First-principles data

Calculations on trigonal Sn2Sb2Te4S in P-3m1 with HSE06+D3 yield a calculated minimum direct energy gap of 0.16 eV, a crystal density of 6.54 g/cc and a ΔE vs. competing phases of 29 meV atom⁻¹.
With r2SCAN+U, we obtain for monoclinic Ba2W3O10 in C2/m a calculated minimum direct energy gap of 1.23 eV and a calculated E_g (with SOC) of 1.19 eV.
Calculations on orthorhombic LiAlS3O6Cl4 in Pnma with HSE06 yield a calculated minimum direct energy gap of 4.09 eV and a calculated E_g (with SOC) of 4.08 eV.
Calculations on monoclinic Li3Tb2TmSe6 in C2/m with HSE06 (remark: 4f levels left out) yield a calculated minimum direct energy gap of 2.96 eV.
Calculations on K3InF6 in Pn-3 with HSE06 yield a calculated minimum direct energy gap of 7.76 eV and a calculated E_g (with SOC) of 7.58 eV.
Calculations on orthorhombic MnAl2TeO8 in Cmmm with HSE06 yield a calculated minimum direct energy gap of 3.01 eV and a calculated E_g (with SOC) of 2.95 eV.
Experimentally, YVO4 (I41/amd) has a band gap of 3.8 eV. Calculations on tetragonal yttrium vanadate (YVO4) in P4/nbm with HSE06 yield a calculated minimum direct energy gap of 3.76 eV.
With HSE06+D3, we obtain for rhombohedral InAsSe3 in R3m a calculated minimum direct energy gap of 1.20 eV, a calculated E_g (with SOC) of 0.84 eV, a crystal density of 6.21 g/cc and a ΔE vs. competing phases of 27 meV atom⁻¹.
Calculations on trigonal ordered Mg0.5Cd0.5Se0.5S0.5 in P3m1 with HSE06 yield a calculated minimum direct energy gap of 2.42 eV, a calculated E_g (with SOC) of 2.29 eV and a calculated smallest direct gap including spin–orbit coupling (SOC) of 2.29 eV.
Calculations on tetragonal BaSrCa2Sb2O in I4mm with HSE06 yield a calculated minimum direct energy gap of 1.20 eV, a calculated E_g (with SOC) of 0.98 eV and a calculated smallest direct gap including spin–orbit coupling (SOC) of 0.98 eV.
With HSE06, we obtain for orthorhombic MgSnAsP in I212121 a calculated minimum direct energy gap of 1.72 eV.
With GW (G₀W₀@r2SCAN), we obtain for rhombohedral Bi2MgSe4 in R-3m a calculated minimum direct energy gap of 1.37 eV, a quasi-particle pole strength at the valence band top of 0.77, a QP renormalization factor Z_CBM of 0.79, a calculated E_g (with SOC) of 0.71 eV and a calculated smallest direct gap including spin–orbit coupling (SOC) of 0.71 eV.
Calculations on monoclinic Pb2UCl8 in C2/m with HSE06 yield a calculated minimum direct energy gap of 3.21 eV.
With HSE06, we obtain for Ruddlesden–Popper Li2SrNb2O7 in I4/mmm a calculated minimum direct energy gap of 3.47 eV and a calculated E_g (with SOC) of 2.98 eV.
Calculations on trigonal Rb2Sn(PO4)2 in P-3 with HSE06 yield a calculated minimum direct energy gap of 5.85 eV, a calculated E_g (with SOC) of 5.84 eV and a calculated smallest direct gap including spin–orbit coupling (SOC) of 5.84 eV.
With r²SCAN, we obtain for monoclinic Rb3CePu2O9 in Cm a calculated minimum direct energy gap of 0.72 eV and a calculated E_g (with SOC) of 0.55 eV.
Experiment gives InSe (hexagonal layered) a smallest direct gap of 1.4 eV. Calculations on monoclinic indium(II) selenide (InSe) in C2/m with r2SCAN+rVV10 yield a calculated minimum direct energy gap of 1.69 eV.
With HSE06, we obtain for trigonal HgInSeI in P3m1 a calculated minimum direct energy gap of 1.36 eV, a calculated E_g (with SOC) of 1.23 eV and a calculated smallest direct gap including spin–orbit coupling (SOC) of 1.23 eV.
Calculations on Sc2Te2S in P-1 with r2SCAN+rVV10 yield a calculated minimum direct energy gap of 0.96 eV.
Calculations on orthorhombic CuCoF5 in Immm with HSE06 yield a calculated minimum direct energy gap of 2.69 eV.
With HSE06, we obtain for infinite-layer SrFeO2 a calculated minimum direct energy gap of 2.17 eV.
Calculations on triclinic NH4Mg(HSO4)(SO4)·2H2O in P-1 with r2SCAN+rVV10 yield a calculated minimum direct energy gap of 6.17 eV.
Calculations on Tl3BiPu2S6 in C2/m with HSE06 yield a calculated minimum direct energy gap of 1.83 eV.
Calculations on monoclinic NaCuMgSe2 in P2/c with HSE06 yield a calculated minimum direct energy gap of 3.30 eV and a calculated E_g (with SOC) of 3.09 eV.